Simulation summary

Task: estimate the r2SCAN with HSE06's shift result for amorphous As24Ge32Te44 (remark: a learned potential made the glass).
Answer: refractive index at 1550 nm 4.418

Task: estimate the r2SCAN with HSE06's shift result for amorphous In12S11Se6Te71 (remark: a learned potential made the glass).
Answer: refractive index at 1550 nm 4.430